Computed values

RbBr7 (R-3m, #166) by r2SCAN+rVV10 → cell volume V (hexagonal axes, Z = 3) 850.8 Å³
Ta5Rh (P4/mmm, #123) by WC → cell volume V (6 atoms) 102.2 Å³
C18H20 (P21/c, #14) by r2SCAN+rVV10 → cell volume V 624.7 Å³, number of formula units Z 2, volume per atom 8.220 Å³
SrMg2Ni (Cmcm, #63) by r²SCAN → cell volume V 386.6 Å³, number of atoms in the cell 16, volume per atom 24.16 Å³